Calculated properties

Crystal; Symmetry; Theory; Total magnetic moment [μB per formula unit]
La8BiSc7O24; P-1; HSE06; 0.00
BiSc3S6; P21/m; r²SCAN+D4; 0.00
ZnTa₂N₄; P4₁2₁2; r2SCAN; 0.00
WPd4Pt4; I4/mmm; r2SCAN; 0.00